compound  symmetry  theory  result
Pd4GaAl3  R-3m  r²SCAN  resistivity times mean free path along worst axis 9.04 ×10⁻¹⁶ Ω m²
Mg$_{2}$IrAu  I4/mmm, #139  r²SCAN  resistivity times mean free path along worst axis 14.7 ×10⁻¹⁶ Ω m²
ZrTiZnIn  P4mm, #99  r²SCAN  resistivity times mean free path along worst axis 31.1 ×10⁻¹⁶ Ω m²; spin polarisation of current -5 %
SrYZn4  P6/mmm  r²SCAN  resistivity times mean free path along worst axis 28.2 ×10⁻¹⁶ Ω m²
Ti$_{4}$NbPt$_{5}$  P4/mmm, #123  r²SCAN  resistivity times mean free path along worst axis 12.9 ×10⁻¹⁶ Ω m²
Mn$_{3}$Ru  Immm, #71  r²SCAN  resistivity times mean free path along worst axis 45.9 ×10⁻¹⁶ Ω m²
TaNiIrGa  I$\bar{4}$m2, #119  r²SCAN  resistivity times mean free path along worst axis 124 ×10⁻¹⁶ Ω m²; spin polarisation of current -8 %
TaNiRuZn  I$\bar{4}$m2, #119  r²SCAN  resistivity times mean free path along worst axis 68.0 ×10⁻¹⁶ Ω m²
Ca$_{2}$Pt$_{3}$Al  R$\bar{3}$m, #166  r²SCAN  resistivity times mean free path along worst axis 18.3 ×10⁻¹⁶ Ω m²
WNi2Rh  Pmmn  r²SCAN  resistivity times mean free path along worst axis 18.8 ×10⁻¹⁶ Ω m²
ScWCr  Imma  r²SCAN  resistivity times mean free path along worst axis 43.6 ×10⁻¹⁶ Ω m²
YZrRh  P$\bar{6}$2m, #189  r²SCAN  resistivity times mean free path along worst axis 21.2 ×10⁻¹⁶ Ω m²
Sc$_{2}$IrCu  P4/mmm, #123  r²SCAN  resistivity times mean free path along worst axis 15.0 ×10⁻¹⁶ Ω m²
LaPt$_{3}$Ge  I4mm, #107  r²SCAN  resistivity times mean free path along worst axis 20.3 ×10⁻¹⁶ Ω m²
Ca$_{3}$Ni$_{8}$Au  R3m, #160  r²SCAN  resistivity times mean free path along worst axis 27.6 ×10⁻¹⁶ Ω m²; spin polarisation of current -25 %
La$_{6}$ZnGa$_{3}$  P2$_{1}$/m, #11  r²SCAN  resistivity times mean free path along worst axis 44.5 ×10⁻¹⁶ Ω m²
Mg5Ag2Ga5  C2/m  r²SCAN  resistivity times mean free path along worst axis 15.4 ×10⁻¹⁶ Ω m²
Hf$_{6}$ZrTi$_{2}$  P6/mmm, #191  r²SCAN  resistivity times mean free path along worst axis 25.6 ×10⁻¹⁶ Ω m²
Ba$_{2}$Mg$_{6}$AgAl  R$\bar{3}$m, #166  r²SCAN  resistivity times mean free path along worst axis 46.5 ×10⁻¹⁶ Ω m²
La$_{2}$Pt$_{4}$Ge$_{3}$As  P$\bar{4}$m2, #115  r²SCAN  resistivity times mean free path along worst axis 29.9 ×10⁻¹⁶ Ω m²
NbRh$_{2}$Al$_{3}$  P4/mmm, #123  r²SCAN  resistivity times mean free path along worst axis 19.0 ×10⁻¹⁶ Ω m²
FeRh$_{4}$Ga$_{3}$  P4/mmm, #123  r²SCAN  resistivity times mean free path along worst axis 46.2 ×10⁻¹⁶ Ω m²
Ti$_{2}$W$_{4}$Al$_{3}$C$_{3}$  C2/c, #15  r²SCAN  resistivity times mean free path along worst axis 37.1 ×10⁻¹⁶ Ω m²
Cu$_{2}$Au$_{8}$Zn$_{3}$  Cmmm, #65  r²SCAN  resistivity times mean free path along worst axis 13.4 ×10⁻¹⁶ Ω m²